CuP10 (space group P-1), substitutional N impurity at the P site (N(P)), Wyckoff position 2i (0.25, 0.91, 0.55), at the chemical potential limit that most favours the defect by r2SCAN+rVV10 with HSE06 band edges → formation energy at the VBM for charge state 0 1.28 eV
CuAu-I InAlAs2, As antisite on the Al site (As(Al)), in the growth environment that most promotes this defect by r2SCAN+rVV10 with HSE06 band edges → defect formation enthalpy with the Fermi energy at midgap 1.35 eV
CoSn(BO3)2 (0001) surface (space group R-3), top layer half a layer of Co, then BO3 by r2SCAN+U → surface energy γ 1.08 J/m^2
Ba3Sr5Cu4Co4O24 (space group Cm) by r2SCAN+U → orbital-resolved DOS at EF for Ba 5d (eV⁻¹ per Ba atom) 0.024, orbital-resolved DOS at EF for Sr 4d (eV⁻¹ per Sr atom) 0.026, orbital-resolved DOS at EF for Cu 3d (eV⁻¹ per Cu atom) 0.32, orbital-resolved DOS at EF for Co 3d (eV⁻¹ per Co atom) 0.18, orbital-resolved DOS at EF for O 2p (eV⁻¹ per O atom) 0.56
AlSi5B23 (space group P1) by diffusion Monte Carlo on cohesion (with LDA's fixed nodes) → DMC cohesive energy 5.72 eV atom⁻¹
Sr3Mg2Al7 (space group R-3m) by DFT (r2SCAN) → Re(ε) at 633 nm -6.5, ε″(633 nm) 23
Sr3PuN4 (space group Fmm2) by hybrid DFT (HSE06) → theoretical direct band gap 1.48 eV
TiNbIr2 (space group P4/mmm) by DFT (r2SCAN) → density of states at the Fermi level with spin-orbit coupling 0.31 per eV per atom, SOC-corrected cohesive energy 6.74 eV atom⁻¹
K3BrCl2F6 (space group C2/m) by HISS → electron band mass 0.99 m_0
CsSbTe2 (space group R3m) by DFT-PBEsol → theoretical min. direct gap 1.121 eV
Al2PN (space group Amm2) by mTASK → median ħω of optical transitions 6.574 eV
Ca9Ga10Nb2Si6O42 (space group P1) by DFT (r2SCAN) → ΔE_hull 47 meV atom⁻¹, cohesive energy per atom 5.76 eV atom⁻¹, density ρ 4.10 g/cm3